compound, space group, theory, remark, result
trigonal Ta-V compound Ta4V5, P-3m1, PBEsol, -, unit cell volume (Z = 1) 135.8 Å³; volume per atom 15.09 Å³
orthorhombic actinium nickel carbide (AcNiC2), Amm2, r2SCAN, -, volume of the conventional unit cell 120.2 Å³; number of atoms in the cell 8
monoclinic Co-Pd compound Co4Pd, C2/m, EAM (force field), -, unit cell volume (Z = 2) 120.5 Å³
trigonal niobium tin oxide (NbSn2O6), P-3m1, MACE-MPA-0 (machine-learned potential), doubtful: it relaxed to a cell whose proportions differ from the given one's by over 8%, unit cell volume (9 atoms) 106.7 Å³; volume per atom 11.86 Å³
trigonal barium tantalum oxide (Ba5Ta4O15), P-3m1, r2SCAN, -, conventional cell volume 345.4 Å³; number of atoms in the cell 24
orthorhombic tungsten iron phosphide (WFeP), Pnma, r2SCAN, -, unit cell volume 142.7 Å³; number of formula units Z 4
orthorhombic Ba2In2AgAuSe2Te4, Amm2, PBEsol, -, unit cell volume 680.2 Å³; number of formula units Z 2
rhombohedral barium scandium oxide (Ba3Sc4O9), R-3m, r2SCAN+rVV10, -, unit cell volume (hexagonal axes) 684.5 Å³; number of formula units Z 3
orthorhombic magnesium phosphide (MgP2), Cmc21, r2SCAN, -, unit-cell volume (24 atoms) 517.9 Å³
orthorhombic copper indium gallium oxide (Cu2InGaO4), Pmma, PBE, -, cell volume V (16 atoms) 205.7 Å³
monoclinic In6AsSb5, Cm, MACE-MPA-0 (machine-learned potential), -, unit-cell volume (Z = 2) 840.4 Å³; volume per atom 35.02 Å³
orthorhombic Ba-Al-Sn compound Ba3Al2Sn2, Immm, r2SCAN, -, cell volume (Z = 2) 504.1 Å³
orthorhombic Ti-Co-Al compound Ti2Co2Al, Immm, LDA, -, cell volume V 130.1 Å³; number of formula units Z 2; volume per atom 13.01 Å³
orthorhombic Pd-Cd-Zn compound PdCd2Zn, Pmm2, PBE, -, unit cell volume 71.76 Å³; number of formula units Z 1
tetragonal Co-Ni-Al compound CoNiAl4, P4/mmm, PBEsol, -, cell volume V 88.72 Å³; number of atoms in the cell 6; volume per atom 14.79 Å³
B2 ZnAu, Pm-3m, PBEsol, -, unit cell volume (Z = 1) 30.65 Å³
CrTi3ZrN5, I4mm, PBEsol, -, conventional cell volume 195.3 Å³; number of atoms in the cell 20
monoclinic Sn3S4Se2, C2/m, r2SCAN+D3(BJ), -, unit cell volume 436.9 Å³; number of formula units Z 2; volume per atom 24.27 Å³
monoclinic titanium molybdenum carbide (Ti2Mo2C3), C2/m, r2SCAN, -, unit cell volume (Z = 2) 158.5 Å³
hexagonal tungsten arsenide (WAs), P63mc, r2SCAN, -, unit cell volume (Z = 2) 69.94 Å³
orthorhombic barium iridium oxide (BaIrO2), Cmcm, HSE12s, -, conventional cell volume 272.0 Å³; number of formula units Z 4
hexagonal Y3(SeO3)4F, P63, r2SCAN, -, cell volume (40 atoms) 630.8 Å³
rhombohedral Zn, R-3m, PBEsol+D3(BJ), -, "volume of the conventional unit cell (hexagonal axes, 3 atoms) 40.28 Å³"
cubic Cs3SbO3, P213, r2SCAN+rVV10, -, volume of the unit cell (Z = 4) 748.2 Å³
rhombohedral calcium magnesium telluride (Ca4MgTe5), R-3m, PET-MAD-S 1.6 (machine-learned potential), -, "unit cell volume (hexagonal axes, 30 atoms) 936.8 Å³"
rock-salt CdTe, Fm-3m, LDA, -, unit cell volume (Z = 4) 210.1 Å³
tetragonal Gd-Cu-In compound Gd2Cu2In, P4/mbm, HSE06, -, unit-cell volume 221.5 Å³; number of atoms in the cell 10
LaZrCo2Ga2, P-3m1, PBEsol, -, unit-cell volume (6 atoms) 108.5 Å³; volume per atom 18.08 Å³
Mo3Ni2Si3, Cmcm, r2SCAN, -, cell volume 415.7 Å³; number of formula units Z 4; volume per atom 12.99 Å³
tetragonal rubidium palladium bromide (Rb2PdBr4), P4/mmm, r2SCAN+rVV10, -, cell volume V (Z = 1) 251.4 Å³
BiMgTeO6, P-31c, r2SCAN, -, cell volume (Z = 2) 222.1 Å³
C40 MoSi2, -, PET-OMAD-S (machine-learned potential), -, volume of the conventional unit cell 119.0 Å³; number of atoms in the cell 9